{"formula": "cubic Ba2AmOsO6", "sg": "Fm-3m, No. 225", "xc": "r²SCAN", "absorptive part of the interband relative permittivity at 3 eV": 0.64, "absorptive part of the interband relative permittivity at 5 eV": 2.3}
{"formula": "orthorhombic NbRhSi", "sg": "Pnma, No. 62", "xc": "r²SCAN", "electronic DOS at the Fermi energy [per eV per atom]": 0.19}
{"formula": "triclinic BaAg2AuBr8", "sg": "P-1, No. 2", "xc": "r2SCAN+rVV10", "orbital-resolved DOS at EF for Ag 4d (eV⁻¹ per Ag atom)": 0.51, "orbital-resolved DOS at EF for Ba 5d (eV⁻¹ per Ba atom)": 0.027, "orbital-resolved DOS at EF for Au 5d (eV⁻¹ per Au atom)": 0.016, "orbital-resolved DOS at EF for Br 4p (eV⁻¹ per Br atom)": 0.29}
{"formula": "Rh3Pb2S2", "sg": "R-3m", "xc": "r²SCAN", "calculated band-gap energy [eV]": 0.00}